First-principles data

compound & space group & method & highest principal refractive index at 1550 nm \\
\hline
ZrS₂ (zirconium(IV) sulfide) & P3̄m1 & r²SCAN with the gap of HSE06, with independent particles & 3.12 \\